Calculations on CeLaFe2Si2 [#99] with PET-OMat-S (machine-learned potential) yield a volume of the unit cell of 115.4 Å³, a number of formula units Z of 1 and a volume per atom of 19.23 Å³.